DFT results

Within HSE06, C24H16FeN10Se2 [P-1] is found to have a calculated E_g^dir of 2.46 eV and a calculated fundamental gap including spin–orbit effects of 2.45 eV.
Within r2SCAN, MnPS [No. 14] is found to have a largest on-site spin moment (sphere-integrated) of 2.15 Bohr magnetons.
Within r2SCAN, the ClGdMoO4(001) surface [No. 12] (terminated by O over Mo) is found to have an E_surf of 0.34 J m⁻².
Within r2SCAN+rVV10, CsDyHgTe3 [No. 63] (remark: 4f moments left out) is found to have a net spin moment of 0.00 Bohr magnetons per atom.